crystal	symmetry	functional	result
B1 NaF	-	PBEsol	cell volume (8 atoms) 100.3 Å³
Cu10SnGe (copper tin germanide)	C2/m	SG4	cell volume 300.0 Å³; number of formula units Z 2; volume per atom 12.50 Å³
CsIn2 intermetallic	Imma	LDA	cell volume 400.1 Å³; number of formula units Z 4
Rb3Hg2Cl7 (rubidium mercury chloride)	I4/mmm	r2SCAN+rVV10	cell volume 727.9 Å³; number of atoms in the cell 24